r2SCAN+rVV10 shifted to the HSE06 gap predicts that C4H14F5N2Sc in Ibam has a direct absorption edge (α = 1 μm⁻¹) of 8.87 eV, a calculated blueshift of the absorption onset from the bandgap of 0.05 eV, a direct absorption edge (α = 10 μm⁻¹) of 9.13 eV, an α_dir(589 nm) of 0.00 per μm and a maximum theoretical PV efficiency for a 0.5-micrometer-thick absorber (direct absorption only) of 0.0 %.
r2SCAN+rVV10 shifted to the HSE06 gap predicts that C11H14N2O4 in P21 has a RI (long-wavelength limit) of 1.81, an ε_inf of 3.28, a refractive index at 589 nm of 1.91, a birefringence Δn at long wavelengths of 0.432, a birefringence (λ = 589 nm) of 0.536 and a Vd of 6.9.